First-principles data

Within r2SCAN, cubic Y2Pd6B (Fm-3m, no. 225) is found to have a net magnetic moment of 0.00 μB/formula unit.
monoclinic Te2Se (C2, no. 5) was studied in r²SCAN+D3, where its net magnetic moment equals 0.00 μB/formula unit.
Within r2SCAN, monoclinic KTlF4 (P2/c, no. 13) is found to have a net magnetic moment of 0.00 μB/formula unit.
triclinic SiICl2 (P-1, no. 2) was studied in rev-vdW-DF2, where its net magnetic moment equals 0.00 μB/formula unit.
Within HSE06+D3(BJ), VSnPt2S8 (P3m1) (remark: another spin order may be lower) is found to have a net magnetic moment of 1.00 μB/formula unit.
Within r2SCAN, monoclinic CaWON2 (P2_1, no. 4) is found to have a net magnetic moment of 0.00 μB/formula unit.
Within PBEsol, hexagonal VMoP2 (P-6m2, no. 187) is found to have a net magnetic moment of 0.00 μB/formula unit.
Within HSE12s, PtNi3 (R-3m) (remark: doubtful: the cell isn't fully relaxed) is found to have a net magnetic moment of 3.32 μB/formula unit.
tetragonal Sr5Cu2O8 (I4/mmm, no. 139) was studied in r2SCAN, where its net magnetic moment equals 0.00 μB/formula unit.
K6MnF12 (R-3) was studied in r²SCAN+U, where its net magnetic moment equals 5.00 μB/formula unit.
tetragonal Li3Pd4Te (I4/mmm, no. 139) was studied in r²SCAN+rVV10, where its net magnetic moment equals 0.00 μB/formula unit.
LiUPuSe4 (Imma) was studied in r²SCAN+rVV10, where its net magnetic moment equals 7.0 μB/formula unit.
tetragonal La4Zn2O (I4/mmm, no. 139) was studied in r2SCAN, where its net magnetic moment equals 0.00 μB/formula unit.
monoclinic Li2Zr5Se8 (C2/m, no. 12) was studied in r2SCAN, where its net magnetic moment equals 0.00 μB/formula unit.
Within r²SCAN+rVV10, monoclinic Ba6PtSb2N (P2_1/c, no. 14) is found to have a net magnetic moment of 0.94 μB/formula unit.
LiLaSnSi (Cmcm) was studied in r2SCAN, where its net magnetic moment equals 0.00 μB/formula unit.
Within r2SCAN, triclinic K3Cu3MnF12 (P-1, no. 2) is found to have a net magnetic moment of 0.00 μB/formula unit.
Within r²SCAN+rVV10, HfGeTe3 (Pnma) is found to have a net magnetic moment of 0.00 μB/formula unit.
cubic EuSn3 (Pm-3m, no. 221) was studied in PBEsol (remark: not the ground state), where its net magnetic moment equals 6.81 μB/formula unit.
Within BEEF-vdW, orthorhombic LiBC7 (Pnma, no. 62) is found to have a net magnetic moment of 0.00 μB/formula unit.
orthorhombic Ca4NiGa3 (Pmm2, no. 25) was studied in r²SCAN+rVV10, where its net magnetic moment equals 0.00 μB/formula unit.
Within r²SCAN+rVV10, monoclinic Ga6SnTe10 (C2, no. 5) is found to have a net magnetic moment of 0.00 μB/formula unit.
Within rMS-RPBEl, tetragonal FeCo8 (I4/mmm, no. 139) is found to have a net magnetic moment of 16.59 μB/formula unit.
triclinic Li3Ni4MnO8 (P1, no. 1) was studied in r2SCAN, where its net magnetic moment equals 0.00 μB/formula unit.
hexagonal Laves phase CeOs2 was studied in PBE, where its net magnetic moment equals 0.00 μB/formula unit.
Na5AlO4 (Pmmn) was studied in r2SCAN, where its net magnetic moment equals 0.00 μB/formula unit.
Within r2SCAN, trigonal FeCo9Pd2 (P3m1, no. 156) (remark: another spin order may be lower) is found to have a net magnetic moment of 19.81 μB/formula unit.
Within r2SCAN, trigonal Li2Ta7Se12 (P-31m, no. 162) (remark: the magnetic order is undecided) is found to have a net magnetic moment of 1.32 μB/formula unit.
Within r2SCAN, rhombohedral Sm4Cd2PdPtO12 (R3, no. 146) (remark: 4f moments left out) is found to have a net magnetic moment of 0.00 μB/formula unit.
Within r²SCAN+U, monoclinic TlPu(AsO4)2 (C2/m, no. 12) is found to have a net magnetic moment of 3.0 μB/formula unit.
Within r2SCAN, monoclinic Ca2MgS3 (C2/m, no. 12) is found to have a net magnetic moment of 0.00 μB/formula unit.
orthorhombic LiBaNiGe (Cmcm, no. 63) was studied in r2SCAN, where its net magnetic moment equals 0.00 μB/formula unit.